DFT results

Q: What does HSE06 give for Hg2Mg2S3Se in Pmm2?
A: The ΔE$_{f}$ is -0.89 eV per atom.

Task: estimate the r²SCAN result for triclinic RbB$_{3}$S$_{5}$ in No. 1.
Answer: ΔE$_{f}$ -0.77 eV per atom

Task: estimate the r²SCAN result for B20 cobalt monosilicide in No. 198 (no spin).
Answer: ΔE$_{f}$ -0.48 eV per atom
When CoSi (P213) is measured, the formation enthalpy is -95.9 kJ/mol (298 K).

Task: estimate the SOGGA result for monoclinic barium metaniobate (BaNb$_{2}$O$_{6}$) in No. 12.
Answer: ΔE$_{f}$ -2.88 eV per atom

Q: What does r²SCAN+rVV10 give for trigonal SnAlN in No. 164?
A: The ΔE$_{f}$ is -0.57 eV per atom.

Q: What does r²SCAN+rVV10 give for Nd2BC in C2/m?
A: The ΔE$_{f}$ is -0.41 eV per atom.

Task: estimate the r²SCAN+D3(BJ) result for TaBSe in R-3m.
Answer: ΔE$_{f}$ -0.89 eV per atom

Task: estimate the LDA result for tetragonal HgPdCs$_{2}$Br$_{6}$ in No. 139 (remark: doubtful: it includes the strain energy of another functional's geometry).
Answer: ΔE$_{f}$ -1.22 eV per atom

Q: What does r²SCAN+rVV10 give for monoclinic C$_{7}$H$_{6}$O$_{4}$S in No. 14?
A: The ΔE$_{f}$ is -0.45 eV per atom.

Q: What does r²SCAN+rVV10 give for orthorhombic CuRb$_{2}$Cl$_{3}$ in No. 62?
A: The ΔE$_{f}$ is -1.74 eV per atom.

Task: estimate the MACE-MPA-0 (machine-learned potential) result for monoclinic BaSiP$_{2}$O$_{8}$ in No. 12.
Answer: ΔE$_{f}$ -2.77 eV per atom

Q: What does GGA-PBEsol give for trigonal Ga$_{3}$InPAs$_{3}$ in No. 156?
A: The ΔE$_{f}$ is -0.26 eV per atom.

Task: estimate the r²SCAN result for orthorhombic In$_{2}$RhEu in No. 63.
Answer: ΔE$_{f}$ -0.66 eV per atom

Q: What does r²SCAN+rVV10 give for rhombohedral BiAg$_{2}$RbCl$_{6}$ in No. 146?
A: The ΔE$_{f}$ is -1.22 eV per atom.

Q: What does RPA@PBEsol give for Heusler GaCo$_{2}$Nb (remark: doubtful: it includes the strain energy of another functional's geometry)?
A: The ΔE$_{f}$ is -0.31 eV per atom.

Task: estimate the r²SCAN+rVV10 result for triclinic ordered GeSe$_{0.25}$S$_{0.75}$ in No. 2.
Answer: ΔE$_{f}$ -0.26 eV per atom